Simulation summary

formula	symmetry	case	method	remark	result	expt.
orthorhombic MnFeIrGe	#31	-	r2SCAN meta-GGA	-	zz component of the Ge electric-field-gradient tensor in its principal axis system 1.15 ×10²¹ V/m²; quadrupole asymmetry parameter for germanium 0.68; absolute value of the nuclear quadrupole coupling constant of germanium 5.45 MHz; highest NQR transition frequency for Ge 0.873 MHz	-
Ni3PtAl4	Pmmm	-	HSE06 hybrid DFT	-	computed band gap 0.00 eV	-
ScZr2Ru4Ga	R-3m	-	r2SCAN meta-GGA	-	plasma frequency ωp 4.1 eV; root-mean-square Fermi velocity 0.47 ×10⁶ m/s; D(EF) including both spins 0.46 per eV per atom; electron-phonon interaction constant λel-ph 0.23; λtr 0.22; phonon energy at 50% of the integrated transport EPC strength λtr 18 meV	-
monoclinic Mg2GaPN4	#7	-	r²SCAN+rVV10	-	heat of formation -1.06 eV per atom	-
trigonal B4NP2Sb	#156	-	MS-PBEl	-	mean density of states in a window of roughly ±0.2 eV centred on EF 0.109 states/eV per atom	-
monoclinic Ca8Ga2Sn	#12	-	r2SCAN meta-GGA	-	stiffness matrix element C44 26.0 GPa; stiffness matrix element C55 8.0 GPa; stiffness matrix element C66 24.6 GPa; stiffness matrix element C15 -6.6 GPa; stiffness matrix element C25 -0.3 GPa; stiffness matrix element C35 -1.6 GPa	-
rhombohedral CoGe(BO3)2	#148	at 300 K	r²SCAN+U	-	lattice thermal conductivity κL in the a direction 21 W/(m·K); κ_lat (b axis) 21 W/(m·K); κL,c 15 W/(m·K)	-
K3PaS8	I-42m	-	r²SCAN+rVV10	-	E_hull 0.0 meV per atom; cohesive energy (E_coh) 4.03 eV per atom; density 3.09 g/cm3; formation energy with SOC -1.178 eV per atom	-
Na10Mn2O9	P-1	-	r²SCAN+U	-	E_hull 76 meV per atom; density 2.69 g/cm3	-
hexagonal HoHg3	#194	-	r2SCAN meta-GGA	-	mean atomic volume 23.0 Å³ per atom	-
La2FeGa6	Fm-3m	-	r2SCAN meta-GGA	-	largest atomic magnetic moment 2.77 μ_B; saturation magnetisation μ_0M_s 0.17 T; magnitude of the spin polarization at the Fermi level 14 %; energetic preference for ferromagnetism over the lowest-lying alternative ordering 70 meV per magnetic atom	-
orthorhombic LiMgFeO3	#44	-	r2SCAN meta-GGA	-	length of lattice vector a 2.955 Å; b lattice parameter 4.076 Å; unit cell dimension c 8.922 Å; density 4.176 g/cm3; mean nearest-neighbour distance 2.035 Å	-
rhombohedral ScWN3	#161	native tungsten interstitial, in equilibrium with the phases into which the crystal would decompose	r²SCAN with HSE06 band edges	further charges may be stable	defect formation energy of the +6 charge state for EF at the valence band edge -8.60 eV; defect formation energy of the +5 charge state for EF at the valence band edge -6.93 eV; defect formation energy of the +4 charge state for EF at the valence band edge -5.31 eV; defect formation energy of the +3 charge state for EF at the valence band edge -2.91 eV	-
tetragonal lutetium tantalate (LuTaO4)	#88	fluorine replacing oxygen	r²SCAN with HSE06 band edges	-	no. of unpaired e⁻ (charge +1) 0.00; no. of unpaired e⁻ (charge 0) 1; no. of unpaired e⁻ (charge -1) 0.00	-
Ni3In	P63/mmc	-2.4% uniaxial strain along [0001]	HSE06 hybrid DFT	doubtful	mean atomic volume 13.0 Å³ per atom	-
orthorhombic Ni3Pt	#59	-	r2SCAN meta-GGA	-	bulk modulus 215 GPa	-
Sc0.492Y0.508N	Fm-3m	random alloy	r2SCAN meta-GGA	-	mean nearest-neighbor Sc–N bond distance 2.32 Å; mean nearest-neighbor Y–N bond distance 2.39 Å	-
tetragonal Sc3Pt2Au	#123	-	r2SCAN meta-GGA	-	density of states at the Fermi energy 0.57 per eV per atom	-
Ti2Cr3Co	R-3m	-	r2SCAN meta-GGA	-	site-resolved magnetic moment (Ti) -0.27 μ_B; site-resolved magnetic moment (Co) 1.13 μ_B	-
tetragonal Ba2PdPt3Al4	#115	-	r2SCAN meta-GGA	-	real part of the dielectric function at 633 nm -10; imaginary permittivity ε″ at 633 nm 13	-
ZrTiS6	Pm	-	DD-RSH-CAM with spin-orbit coupling	-	computed DD-RSH-CAM minimum direct gap minus fundamental gap 0.02 eV	-
monoclinic antimony selenide (Sb2Se3)	#12	holes	r²SCAN with spin–orbit coupling	The undoped crystal's own electrons and holes change the coefficient by 10 μV/K or more up to 10¹⁸ per cm³ at 600 K and up to 10¹⁹ at 900 K, and the second set's often at heavier doping and lower temperature too. Those values, of which some even have their sign reversed, hang on the gap, and on giving electrons and holes the same relaxation time. r2SCAN usually makes a gap too narrow. HSE06 gives these bands a gap of 0.75 eV	S at carrier concentration 1e+18 cm⁻³ and T = 600 K 458 μV/K; S at carrier concentration 1e+19 cm⁻³ and T = 600 K 441 μV/K; S at carrier concentration 1e+20 cm⁻³ and T = 600 K 259 μV/K; S at carrier concentration 1e+21 cm⁻³ and T = 600 K 114 μV/K	-
trigonal AgMgGaF6	#163	hydrogen interstitial defect	r²SCAN with HSE06 band edges	-	(+/−) level relative to the valence band maximum 3.13 eV; (+/−) level's depth below the conduction band minimum 1.43 eV	-
orthorhombic Fe3Co	#67	-	r²SCAN with spin–orbit coupling	-	anisotropy field Ba 0.15 T; dimensionless magnetic hardness (κ) 0.17; spin magnetization μ₀M 2.49 T	Fe3Co (phase not stated): saturation magnetisation 2.504 T (298 K)
orthorhombic Nb4SiTe4	#55	-	r²SCAN+rVV10	-	stiffness matrix element C11 34.9 GPa; stiffness matrix element C12 11.2 GPa; stiffness matrix element C13 11.4 GPa; stiffness matrix element C22 33.6 GPa; stiffness matrix element C23 6.0 GPa; stiffness matrix element C33 221 GPa	-
tetragonal NaCu4O5	#87	-	DFT (PBEsol)	-	mean atomic volume 9.5 Å³ per atom	-
RbBiS2	R-3m	-	r²SCAN with spin–orbit coupling	The undoped crystal's own electrons and holes change the coefficient by 10 μV/K or more up to 10¹⁸ per cm³ at 900 K, and the second set's often at heavier doping and lower temperature too. Those values hang on the gap, and on giving electrons and holes the same relaxation time. r2SCAN usually makes a gap too narrow. HSE06 gives these bands a gap of 1.49 eV	thermopower S (undoped, T = 900 K) -395 μV/K	-
rhombohedral MgAgAu4Zn2	#166	-	r2SCAN meta-GGA	-	mean atoms-in-molecules (AIM) charge on Mg 1.64 e; mean atoms-in-molecules (AIM) charge on Ag 0.19 e; mean atoms-in-molecules (AIM) charge on Au -0.75 e; mean atoms-in-molecules (AIM) charge on Zn 0.58 e	-
monoclinic Li3Ce2MnS6	#12	-	r2SCAN meta-GGA	-	zz component of the Mn electric-field-gradient tensor in its principal axis system 0.53 ×10²¹ V/m²; quadrupole asymmetry parameter for manganese 0.07; absolute value of the nuclear quadrupole coupling constant of manganese 4.26 MHz; highest NQR transition frequency for Mn 1.28 MHz	-
tetragonal Sn6Ge	#138	-	HSE06 hybrid DFT	-	computed band gap 0.43 eV	-
tetragonal Sr2Pt7ZnP3	#119	-	r2SCAN meta-GGA	-	per-atom electron population of the occupied Pt(5d) states 9.0; occupied Pt 5d band centre relative to EF -3.58 eV; per-atom electron population of the occupied Zn(3d) states 10; occupied Zn 3d band centre relative to EF -7.20 eV; per-atom electron population of the occupied P(3p) states 3.8; occupied P 3p band centre relative to EF -4.65 eV	-
triclinic Li3AlMo2O6(AsO4)2	#2	at 300 K	r2SCAN meta-GGA	-	lattice thermal conductivity κL in the a direction 2.0 W/(m·K); κ_lat (b axis) 2.2 W/(m·K); κL,c 1.6 W/(m·K)	-